crystal & space group & method & remark & result \\
\hline
Ti3VAl2C2 & No. 156 & r2SCAN meta-GGA & - & conventional cell volume (8 atoms) 106.3 Å³ \\
hexagonal-diamond Ge & P63/mmc & rSCAN & - & conventional cell volume 91.91 Å³; number of atoms in the cell 4 \\
La2MgIr4Si3 & No. 115 & r2SCAN meta-GGA & - & conventional cell volume (10 atoms) 180.5 Å³ \\
hexagonal Li3Sb & P63/mmc & rSCAN & - & conventional cell volume 159.0 Å³; number of formula units Z 2 \\
BaTl2S2 & No. 166 & rVV10 & - & conventional cell volume (hexagonal axes) 479.0 Å³; number of formula units Z 3 \\
MoCo & Pmma & DFT-LDA & - & conventional cell volume 48.78 Å³; number of formula units Z 2 \\
MgTaNi2 & No. 123 & PET-OMAD-S (machine-learned potential) & - & conventional cell volume (Z = 1) 58.02 Å³ \\
cubic BaTiO3 & Pm-3m & GGA-PBE & - & conventional cell volume 65.96 Å³; number of formula units Z 1 \\
SiTiC & No. 65 & PET-MAD-S 1.6 (machine-learned potential) & - & conventional cell volume 140.2 Å³; number of formula units Z 4 \\
dimagnesium silicate & No. 122 & rigid-ion Morse (force field) & - & conventional cell volume 325.2 Å³; number of atoms in the cell 28 \\
indium(II) sulfide & No. 12 & HSE06+D3(BJ) & - & conventional cell volume (8 atoms) 203.5 Å³ \\
Li2TaNbO6 & No. 44 & MACE-MPA-0 (machine-learned potential) & - & conventional cell volume 257.6 Å³; number of formula units Z 2 \\
CsPdBr3 & Pm-3m & r2SCAN meta-GGA & - & conventional cell volume 146.6 Å³; number of atoms in the cell 5 \\
RbGaH & R-3m & MACE-MPA-0 (machine-learned potential) & doubtful: it relaxed to a cell whose proportions differ from the given one's by over 8% & conventional cell volume (hexagonal axes) 446.7 Å³; number of formula units Z 6 \\
Sm2Zn17 & No. 166 & r2SCAN meta-GGA & - & conventional cell volume (hexagonal axes, Z = 3) 892.6 Å³; volume per atom 15.66 Å³ \\
AcCuZnP2 & P3m1 & r2SCAN meta-GGA & - & conventional cell volume 102.8 Å³; number of atoms in the cell 5 \\
Fe2WO6 & No. 36 & r2SCAN+U & - & conventional cell volume 520.6 Å³; number of atoms in the cell 36; volume per atom 14.46 Å³ \\
K3Rh2 & No. 143 & r2SCAN meta-GGA & - & conventional cell volume (75 atoms) 3728 Å³; volume per atom 49.71 Å³ \\
VMoIrRh & No. 47 & PET-OMat-S (machine-learned potential) & - & conventional cell volume (4 atoms) 57.31 Å³; volume per atom 14.33 Å³ \\
rhombohedral elemental antimony & - & PET-OMat-S (machine-learned potential) & - & conventional cell volume (hexagonal axes, 6 atoms) 192.2 Å³ \\
Ta3Cr & No. 123 & optPBE-vdW & - & conventional cell volume (Z = 1) 66.77 Å³ \\
Cd5Pb2S6Se & No. 160 & DFT-LDA & - & conventional cell volume (hexagonal axes) 1114 Å³; number of atoms in the cell 42 \\
TiVSi & P4/nmm & r2SCAN meta-GGA & - & conventional cell volume 86.15 Å³; number of atoms in the cell 6; volume per atom 14.36 Å³ \\
V3Nb5 & No. 123 & PET-OMat-S (machine-learned potential) & - & conventional cell volume (8 atoms) 132.4 Å³; volume per atom 16.55 Å³ \\